Computed values

Q: What does r2SCAN+U+rVV10 give for NH4CoPO4·H2O [Pnma]?
A: The electron effective mass parallel to the layers is 22 m_0, the m*$_{DOS}$ (electrons) is 24 m_0, the conduction band effective density of states N$_{c}$ at 300 K is 2.9e+21 per cm³, the ΔE to next CB (same spin) is 0.00 eV, the hole effective mass is 3.1 m_0 and the hole eff. mass (in-plane) is 2.1 m_0.

Task: estimate the r2SCAN+rVV10 result for monoclinic ErDyCl$_{6}$ [C2, No. 5].
Answer: electron effective mass parallel to the layers 1.2 m_0, m*$_{DOS}$ (electrons) 1.8 m_0, conduction band effective density of states N$_{c}$ at 300 K 5.9e+19 per cm³, energy distance from the lowest conduction band to the next 0.08 eV, hole effective mass 2.0 m_0 and hole eff. mass (in-plane) 5.0 m_0

Task: estimate the r2SCAN+rVV10 result for monoclinic MoTaS$_{4}$ [Pm, No. 6].
Answer: electron effective mass parallel to the layers 0.68 m_0, m*$_{DOS}$ (electrons) 2.6 m_0, conduction band effective density of states N$_{c}$ at 300 K 1e+20 per cm³, ΔE to next CB (same spin) 1.72 eV, hole effective mass 1.2 m_0 and hole eff. mass (in-plane) 0.81 m_0

Q: What does r2SCAN+rVV10 give for monoclinic FrH$_{4}$I$_{3}$ [C2/m, No. 12]?
A: The electron effective mass parallel to the layers is 1.9 m_0, the m*$_{DOS}$ (electrons) is 3.0 m_0, the conduction band effective density of states N$_{c}$ at 300 K is 1.3e+20 per cm³, the energy distance from the lowest conduction band to the next is 2.45 eV, the hole effective mass is 1.5 m_0 and the hole eff. mass (in-plane) is 2.6 m_0.